Calculations on L12 VIr₃ with RPA@r2SCAN yield an energy relative to the P63/mmc structure of 19.05 meV/atom.